Computed values

Within HSE06 hybrid DFT, LaMgIO6 in P312 is found to have a calculated minimum direct energy gap of 5.14 eV, a calculated E<sub>gap</sub> with SO coupling of 4.99 eV, a density ρ of 5.29 g/cc and an energy above the convex hull of competing phases of -86 meV/atom.
monoclinic Ca<sub>5</sub>O<sub>6</sub>Zn in C2/m was studied in r2SCAN meta-GGA, where its calculated minimum direct energy gap equals 4.18 eV.